According to r2SCAN+U, Rb2KUBr8 (P2/m) has a d_NN(U–Br) of 2.70 Å, a d_NN(K–Br) of 3.11 Å and a d_NN(Rb–Br) of 3.23 Å. According to r2SCAN+rVV10, BaLaO2Cl (P4mm) has a d_NN(La–O) of 2.32 Å, a d_NN(Ba–O) of 2.61 Å and a d_NN(La–Cl) of 2.97 Å. At the r²SCAN level, Li9Mg3(PO4)4F3 (P63) shows a d_NN(P–O) of 1.53 Å, a d_NN(Li–F) of 1.88 Å, a d_NN(Li–O) of 1.93 Å and a d_NN(Mg–O) of 2.02 Å. According to r2SCAN+rVV10, C6H4CdN6O8Pb2 (C2/c) has a d_NN(O–H) of 0.98 Å, a d_NN(N–H) of 1.03 Å, a d_NN(C–O) of 1.25 Å, a d_NN(C–N) of 1.34 Å, a d_NN(Cd–O) of 2.24 Å and a d_NN(Pb–O) of 2.33 Å. At the r²SCAN level, RaWN3 (C2/m) shows a nearest-neighbour N–N distance of 1.32 Å, a d_NN(W–N) of 1.79 Å and a d_NN(Ra–N) of 2.74 Å. According to r2SCAN+rVV10, Pu2SbTe (P4/mmm) has a d_NN(Pu–Sb) of 3.15 Å and a d_NN(Pu–Te) of 3.15 Å. According to r²SCAN, Hf2Ni5Cu2 (C2/m) has a nearest-neighbour Cu–Cu distance of 2.30 Å, a d_NN(Ni–Cu) of 2.36 Å, a nearest-neighbour Ni–Ni distance of 2.38 Å and a d_NN(Hf–Ni) of 2.64 Å. At the r²SCAN level, Hf3Ti4 (P63/m) shows a nearest-neighbour Ti–Ti distance of 2.92 Å and a d_NN(Hf–Ti) of 2.98 Å. At the r2SCAN+rVV10 level, Ba3PuSe7 (Imm2) shows a nearest-neighbour Se–Se distance of 2.37 Å, a d_NN(Pu–Se) of 2.88 Å and a d_NN(Ba–Se) of 3.25 Å. At the r2SCAN+rVV10 level, Rb2NaBiAt6 (Fm-3m) shows a d_NN(Bi–At) of 3.12 Å, a d_NN(Na–At) of 3.12 Å and a d_NN(Rb–At) of 4.41 Å. At the r²SCAN level, Tl2W2O7 (P21/c) shows a d_NN(W–O) of 1.76 Å and a d_NN(Tl–O) of 2.66 Å. According to r2SCAN+rVV10, C8H12N6NiO6 (P21/c) has a d_NN(O–H) of 0.98 Å, a d_NN(C–H) of 1.08 Å, a d_NN(C–O) of 1.25 Å, a d_NN(C–N) of 1.32 Å and a d_NN(Ni–N) of 2.04 Å. According to r²SCAN, RbNaCN2 (P2/c) has a d_NN(C–N) of 1.24 Å, a d_NN(Na–N) of 2.44 Å and a d_NN(Rb–N) of 2.95 Å. According to r²SCAN, Ca5Ge4 (C2/m) has a nearest-neighbour Ge–Ge distance of 2.58 Å and a d_NN(Ca–Ge) of 3.00 Å. According to r²SCAN, Ba2Pt6GeAs (R-3m) has a d_NN(Pt–As) of 2.45 Å, a d_NN(Pt–Ge) of 2.50 Å and a d_NN(Ba–Pt) of 3.30 Å. According to r2SCAN+U, Sr4CoMn2O9 (P1) has a d_NN(Mn–O) of 1.83 Å, a d_NN(Co–O) of 2.11 Å and a d_NN(Sr–O) of 2.42 Å.